| compound | space group | case | method | theoretical energy gap [eV] | experiment |
|---|---|---|---|---|---|
| orthorhombic Y2(CN2)NI | Cmmm | - | HSE | 2.76 | - |
| triclinic C16H8F6O6S2 | P-1 | - | RS-DDH | 4.36 | - |
| orthorhombic BaTa6O16 | Amm2 | - | HSE | 3.73 | - |
| monoclinic Sr3Pd2O6 | C2/c | - | HSE | 3.20 | - |
| beta-NaFeO2-type LiInS2 | - | - | optB88-vdW | 2.12 | band gap 3.6 eV |
| cubic Cs2PbMgBr6 | Fm-3m | - | HSE | 3.83 | - |
| rhombohedral Sn4S7Se | R3m | under 1.5 GPa | sX-LDA | 1.36 | - |
| orthorhombic Pt3Cu2Ge | Cmmm | - | HSE | 0.00 | - |